Ca5Al4 in C2/m | r2SCAN | interband ε2 at 3 eV: 5.4 | interband ε2 at 5 eV: 4.8
Ga2Tb in P6/mmm, #191 | r2SCAN | interband ε2 at 0.5 eV: 9.2 | interband ε2 at 0.75 eV: 8.1 | interband ε2 at 1 eV: 7.3 | interband ε2 at 1.25 eV: 11 | interband ε2 at 1.5 eV: 17 | interband ε2 at 2 eV: 11
ordered MgHf0.5Ti0.5 in R3m, #160 | r2SCAN | interband ε2 at 3 eV: 10 | interband ε2 at 5 eV: 4.0
ZrMgSc2C in P4/mmm, #123 | r2SCAN | interband ε2 at 3 eV: 12 | interband ε2 at 5 eV: 6.9